Within r2SCAN, ordered GeSe₀.₂₅Te₀.₇₅ (Cm, #8) is found to have a volume of the unit cell of 429.9 Å³ and a number of atoms in the cell of 16.

Within PET-OMAD-S (machine-learned potential), Ni₂Si₃Ti (R3m, #160) is found to have a unit cell volume (hexagonal axes) of 244.0 Å³ and a number of atoms in the cell of 18.

Zn4SSeTe2 (Cm) was studied in PET-OMat-S (machine-learned potential), where its unit cell volume (16 atoms) equals 410.7 Å³ and its volume per atom equals 25.67 Å³.

Within r2SCAN, Lu2GeSiO7 (Cm) is found to have a cell volume (22 atoms) of 289.0 Å³ and a volume per atom of 13.13 Å³.

Within SCAN, ClFPb (P6₃/mmc, #194) is found to have a unit cell volume (6 atoms) of 123.1 Å³.

Within vdW-DF3-opt2, Ag2InBO4 (I-4) is found to have a cell volume (Z = 2) of 200.0 Å³ and a volume per atom of 12.50 Å³.

F₆PbRb₃ (P2₁/c, #14) was studied in HSE06, where its conventional cell volume equals 437.6 Å³ and its number of formula units Z equals 2.

Within r2SCAN, GeHfN₂ (P4/mmm, #123) is found to have a volume of the conventional unit cell (Z = 1) of 46.98 Å³.